Within r2SCAN+rVV10, RbTlS (Pnma, #62) is found to have a volume per atom of 32 Å^3/atom.